DFT results

Compound  Symmetry  System  Method  Result
TlCuSb2Te4  R3m  temperature: 600  PET-OMat, anharmonic (SCPH), on a structure that the potential relaxed and DFT didn't  vibrational free energy at 600 K by SCPH in a learned potential -274.5 meV per atom; vibrational entropy at 600 K by SCPH in a learned potential 553.6 J/(mol K); temperature from which it is stable by SCPH in a learned potential 0.0 K; anharmonicity σ, without zero-point motion, at 600 K by SCPH in a learned potential 0.50
RbCd2SbTe  P3m1  temperature: 600  PET-MAD, anharmonic (SCPH), on a structure that the potential relaxed and DFT didn't  vibrational free energy at 600 K by SCPH in a learned potential -264.5 meV per atom; vibrational entropy at 600 K by SCPH in a learned potential 337.0 J/(mol K); temperature from which it is stable by SCPH in a learned potential 0.0 K